Calculated properties

[r2SCAN+rVV10] Ba8Sb5I (space group I-4): m_h (∥ ab) = 0.69 m_e, hole effective mass along c = 0.75 m_e
[HSE] Al2In2PAsSb2 (space group Fmm2), +2% uniaxial strain along [100]: calculated lowest direct bandgap = 0.975 eV, strain-induced change in total energy = 2.951 meV atom⁻¹, uniaxial stress (tension positive) = 1.681 GPa